Computed values

According to optB88-vdW, Sn4CuAu3 (space group C2/m, No. 12) has a unit cell volume (16 atoms) of 366.6 Å³. At the MACE-MPA-0+D3(BJ) (machine-learned potential) level, Sn3GeSe8 (space group P2/m, No. 10) shows a unit cell volume of 297.4 Å³ and a number of formula units Z of 1. According to r²SCAN, Mg3Ni2Rh (space group P4/mmm, No. 123) has a unit cell volume (6 atoms) of 84.38 Å³. According to r²SCAN, rock-salt YSb (space group Fm-3m) has a unit cell volume (Z = 4) of 239.5 Å³. According to SCAN+rVV10, Ga2PbSe2Te2 (space group Cccm, No. 66) has a unit cell volume (Z = 4) of 814.1 Å³. At the GGA-PBEsol level, SrCaZr2O6 (space group Imm2) shows a unit cell volume of 266.1 Å³ and a number of formula units Z of 2. According to PET-OMat-S (machine-learned potential), gallium nitride has a unit cell volume (4 atoms) of 47.02 Å³. According to HSE12s, AgCu2Sn2 (space group P-6m2) has a unit cell volume of 99.75 Å³ and a number of formula units Z of 1. At the PET-OMAD-S (machine-learned potential) level, B12P6As3BiSb2 (space group Pm, No. 6) shows a unit cell volume (Z = 1) of 325.6 Å³ and a volume per atom of 13.57 Å³. According to GGA-PBEsol, GaSb (space group Pa-3) has a unit cell volume of 415.8 Å³ and a number of formula units Z of 8. At the r²SCAN level, Mo7Nb9 (space group P4/mmm, No. 123) shows a unit cell volume (16 atoms) of 269.3 Å³. According to PET-MAD-S 1.6 (machine-learned potential), KLi2Pb2Cl8 (space group P-1) has a unit cell volume of 387.1 Å³, a number of atoms in the cell of 13 and a volume per atom of 29.78 Å³. At the GGA-PBE level, CrPrGe3 (space group P63/mmc, No. 194) shows a unit cell volume of 190.8 Å³, a number of atoms in the cell of 10 and a volume per atom of 19.08 Å³. According to r2SCAN+D3(BJ), AgAuBr4 (space group C2/m) has a unit cell volume of 360.3 Å³ and a number of atoms in the cell of 12. At the GGA-PBEsol level, Al8Nb3 (space group C2/m, No. 12) shows a unit cell volume (Z = 2) of 348.7 Å³. At the r2SCAN+rVV10 level, AlAgP2S6 (space group P21, No. 4) shows a unit cell volume (Z = 2) of 406.8 Å³.